DFT results

PBE run on Sc3GeO (Pm-3m, #221) finished: unit cell volume = 82.00 Å³, number of formula units Z = 1
r2SCAN+U run on Cs2UTeI5 (I4mm, #107) finished: unit-cell volume = 850.9 Å³, number of formula units Z = 2
r2SCAN run on RbHgScTe3 (Cmcm, #63) finished: unit cell volume (24 atoms) = 822.7 Å³
PET-OMat-S (machine-learned potential) run on In5AsAlP7 (R3m) finished: unit-cell volume (hexagonal axes, 42 atoms) = 1056 Å³
MACE-MPA-0 (machine-learned potential) run on Pd3Ag2CuSn2 (Pmm2, #25) finished: unit cell volume (Z = 1) = 136.0 Å³
LDA run on TiMoS4 (P-6m2, #187) finished: conventional cell volume (Z = 1) = 103.4 Å³, volume per atom = 17.23 Å³
HSE06 run on Ta2Zr2GeSi (P4mm) finished: unit-cell volume = 106.9 Å³, number of formula units Z = 1
r2SCAN run on TlLaO (P4/nmm, #129) finished: unit-cell volume (Z = 2) = 143.8 Å³
PBEsol run on CsRbHfCl6 (F-43m) finished: unit cell volume = 1072 Å³, number of atoms in the cell = 36
r2SCAN run on Sc6TeSe5 (C2/m, #12) finished: conventional cell volume (Z = 2) = 509.5 Å³, volume per atom = 21.23 Å³
HSEsol run on MgPH (Ama2, #40) finished: conventional cell volume = 206.4 Å³, number of formula units Z = 4, volume per atom = 17.20 Å³
SCAN+rVV10 run on Rb2ScO6Cl (Fm-3m) finished: cell volume V (40 atoms) = 471.5 Å³
r2SCAN run on CoCuGa2 (I-4m2) finished: unit cell volume (8 atoms) = 98.77 Å³
PET-OMAD-S (machine-learned potential) run on Sc6Bi2PS3 (C2/m, #12) finished: volume of the unit cell = 483.2 Å³, number of atoms in the cell = 24, volume per atom = 20.13 Å³
PBEsol run on W2Rh3Zn (P4/mmm, #123) finished: unit cell volume (Z = 1) = 84.24 Å³
rev-vdW-DF2 run on GaB2P3 (P3m1) finished: cell volume = 86.28 Å³, number of atoms in the cell = 6
HSE06+D3 run on C14H8S2 (P21/c, #14) finished: volume of the unit cell = 537.4 Å³, number of atoms in the cell = 48, volume per atom = 11.20 Å³
r2SCAN run on PuFe2Si2 (I4/mmm) (remark: not the ground state; doubtful: it relaxed to a cell whose proportions differ from the given one's by over 8%) finished: unit cell volume (Z = 2) = 158.3 Å³, volume per atom = 15.83 Å³
PBE run on Fe2IrB2 (Pnnm, #58) finished: volume of the conventional unit cell = 192.4 Å³, number of atoms in the cell = 20
HSE06+D3 run on YOI (P4/nmm) finished: unit cell volume (Z = 2) = 134.4 Å³
r2SCAN run on Sn7Pb7Si2 (P3m1) finished: volume of the conventional unit cell = 573.8 Å³, number of formula units Z = 1, volume per atom = 35.86 Å³
r2SCAN run on SrScPO (Pmc21, #26) finished: cell volume V (Z = 2) = 190.1 Å³, volume per atom = 23.76 Å³
r2SCAN run on V2NiGa (Ama2, #40) finished: cell volume V = 204.6 Å³, number of formula units Z = 4
r2SCAN+U run on ferberite (ferrous tungstate) (P2/c, #13) finished: volume of the unit cell = 135.2 Å³, number of atoms in the cell = 12
r2SCAN+rVV10 run on defect chalcopyrite ZnGa2Te4 (I-4) finished: unit cell volume = 421.0 Å³, number of formula units Z = 2
r2SCAN+rVV10 run on K3BS3 (P21/c, #14) finished: cell volume V (Z = 4) = 707.8 Å³
PBE run on InAl4P5 (Cm, #8) finished: cell volume = 437.7 Å³, number of formula units Z = 2
PBEsol run on cubic manganese hexafluorozirconate (Fm-3m, #225) finished: unit-cell volume = 553.5 Å³, number of formula units Z = 4, volume per atom = 17.30 Å³
PBEsol run on Pd2Au7 (P-31m) finished: unit-cell volume (Z = 1) = 149.9 Å³
r2SCAN+rVV10 run on diantimony trisulfide (R-3m, #166) finished: cell volume V (hexagonal axes) = 365.4 Å³, number of atoms in the cell = 15, volume per atom = 24.36 Å³
PET-OMat-S (machine-learned potential) run on BaMg2Zn2Ge2 (R-3m, #166) finished: cell volume (hexagonal axes, 21 atoms) = 471.0 Å³
r2SCAN run on calcium iron arsenide (I4/mmm, #139) finished: volume of the unit cell = 185.8 Å³, number of formula units Z = 2